optB86b-vdW gives Zn2PdBr6 (C2/m, No. 12) an inter-chain binding energy per unit length of 130 meV/Å and an E_chain − E_bulk per unit length (free chain vs. most stable solid) of 167 meV/Å.